Computed values

We ran r²SCAN+U on FeVAsO6 (P42nm) (at 300 K) and found that its cubic forces at classical thermal displacements percent of harmonic is 12, its four phonon percent of heat carrying phonons scattering is 5 and its tunnelling percent of conductivity is 5.
We ran r²SCAN on Sr2LaCu2GaO7 (Ima2) (at 600 K) and found that its cubic forces at classical thermal displacements percent of harmonic is 27, its four phonon percent of heat carrying phonons scattering is 14 and its tunnelling percent of conductivity is 36.
We ran r²SCAN+rVV10 on Bi2WO4(TeO3)2 (C2/c) (T/K = 300) and found that its cubic forces at classical thermal displacements percent of harmonic is 15, its four phonon percent of heat carrying phonons scattering is 9 and its tunnelling percent of conductivity is 20.
When hexagonal dysprosium sesquioxide (T/K = 300) is calculated with r²SCAN, the cubic forces at classical thermal displacements percent of harmonic is 15, the four phonon percent of heat carrying phonons scattering is 13 and the tunnelling percent of conductivity is 5.
When Tm3Au3Sb4 (I-43d) (T/K = 300) is calculated with r²SCAN, the cubic forces at classical thermal displacements percent of harmonic is 20, the four phonon percent of heat carrying phonons scattering is 5 and the tunnelling percent of conductivity is 10.
When ordered Mg0.25Zn0.75Se (P-43m) (T/K = 600) is calculated with r²SCAN, the cubic forces at classical thermal displacements percent of harmonic is 30, the four phonon percent of heat carrying phonons scattering is 26 and the tunnelling percent of conductivity is 3.
When SrAl2O4 (P21) (at 600 K) is calculated with r²SCAN, the cubic forces at classical thermal displacements percent of harmonic is 21, the four phonon percent of heat carrying phonons scattering is 16 and the tunnelling percent of conductivity is 45.
When ordered Cd0.5Zn0.5Se (Pmn2_1) (T/K = 300) is calculated with r²SCAN+rVV10, the cubic forces at classical thermal displacements percent of harmonic is 22, the four phonon percent of heat carrying phonons scattering is 21 and the tunnelling percent of conductivity is 2.
When Sr2GdSbO6 (P21/c) (at 600 K) is calculated with r²SCAN, the cubic forces at classical thermal displacements percent of harmonic is 20, the four phonon percent of heat carrying phonons scattering is 16 and the tunnelling percent of conductivity is 30.
When CuAlHfS4 (Imma) (at 300 K) is calculated with r²SCAN, the cubic forces at classical thermal displacements percent of harmonic is 19, the four phonon percent of heat carrying phonons scattering is 9 and the tunnelling percent of conductivity is 7.
When YCuF5 (C2/c) (T/K = 300) is calculated with r²SCAN, the cubic forces at classical thermal displacements percent of harmonic is 20, the four phonon percent of heat carrying phonons scattering is 24 and the tunnelling percent of conductivity is 25.
When La2NI3 (C2/m) (at 600 K) is calculated with r²SCAN+rVV10, the cubic forces at classical thermal displacements percent of harmonic is 23, the four phonon percent of heat carrying phonons scattering is 11 and the tunnelling percent of conductivity is 19.
We ran r²SCAN on Ga5O7(OH) (P6_3mc) (T/K = 300) and found that its cubic forces at classical thermal displacements percent of harmonic is 15, its four phonon percent of heat carrying phonons scattering is 11 and its tunnelling percent of conductivity is 9.
When Sr2AlGeP (P2_1/m) (T/K = 300) is calculated with r²SCAN+rVV10, the cubic forces at classical thermal displacements percent of harmonic is 19, the four phonon percent of heat carrying phonons scattering is 9 and the tunnelling percent of conductivity is 4.
We ran r²SCAN on orthorhombic lanthanum gallium oxide (Pnma) (T/K = 300) and found that its cubic forces at classical thermal displacements percent of harmonic is 14, its four phonon percent of heat carrying phonons scattering is 9 and its tunnelling percent of conductivity is 13.
When CuMg2O3 (C2/m) (T/K = 300) is calculated with r²SCAN, the cubic forces at classical thermal displacements percent of harmonic is 15, the four phonon percent of heat carrying phonons scattering is 10 and the tunnelling percent of conductivity is 2.
We ran r²SCAN on L10 NiPt (P4/mmm) (T/K = 300) and found that its cubic forces at classical thermal displacements percent of harmonic is 17, its four phonon percent of heat carrying phonons scattering is 8 and its tunnelling percent of conductivity is 1.
We ran r²SCAN+U on NaDyNiWO6 (P21) (at 300 K) and found that its cubic forces at classical thermal displacements percent of harmonic is 16, its four phonon percent of heat carrying phonons scattering is 5 and its tunnelling percent of conductivity is 9.
We ran r²SCAN on AuGaCr4S8 (F-43m) (at 300 K) and found that its cubic forces at classical thermal displacements percent of harmonic is 17, its four phonon percent of heat carrying phonons scattering is 11 and its tunnelling percent of conductivity is 4.
When ZnMnCrS4 (Imma) (T/K = 300) is calculated with r²SCAN, the cubic forces at classical thermal displacements percent of harmonic is 18, the four phonon percent of heat carrying phonons scattering is 5 and the tunnelling percent of conductivity is 3.
When manganotantalite (manganese(II) tantalate) (T/K = 300) is calculated with r²SCAN+U, the cubic forces at classical thermal displacements percent of harmonic is 15, the four phonon percent of heat carrying phonons scattering is 3 and the tunnelling percent of conductivity is 9.
We ran r²SCAN+rVV10 on ordered Ba0.25Ca0.75Se (P4/mmm) (T/K = 300) and found that its cubic forces at classical thermal displacements percent of harmonic is 18, its four phonon percent of heat carrying phonons scattering is 14 and its tunnelling percent of conductivity is 4.
When Mn15O20Br6 (Fm-3m) (at 600 K) is calculated with r²SCAN+U (remark: These force constants put the top of the spectrum at 667 cm⁻¹, where frozen waves give 708, so the fit is doubtful), the cubic forces at classical thermal displacements percent of harmonic is 21, the four phonon percent of heat carrying phonons scattering is 8 and the tunnelling percent of conductivity is 19.
When Cu2SO4 (C2/c) (at 300 K) is calculated with r²SCAN, the cubic forces at classical thermal displacements percent of harmonic is 16.
When NaCaMn2(HPO4)2(PO4) (C2/c) (at 300 K) is calculated with r²SCAN+U, the cubic forces at classical thermal displacements percent of harmonic is 14, the four phonon percent of heat carrying phonons scattering is 15 and the tunnelling percent of conductivity is 25.
When fergusonite lutetium orthoniobate (C2/c) (T/K = 300) is calculated with r²SCAN, the cubic forces at classical thermal displacements percent of harmonic is 14, the four phonon percent of heat carrying phonons scattering is 7 and the tunnelling percent of conductivity is 8.
When gallium monotelluride (GaTe) (R3m) (T/K = 600) is calculated with r²SCAN+rVV10, the cubic forces at classical thermal displacements percent of harmonic is 26, the four phonon percent of heat carrying phonons scattering is 21 and the tunnelling percent of conductivity is 1.
We ran r²SCAN on CaAl2SiN4 (Pmn21) (at 300 K) and found that its cubic forces at classical thermal displacements percent of harmonic is 13, its four phonon percent of heat carrying phonons scattering is 2 and its tunnelling percent of conductivity is 1.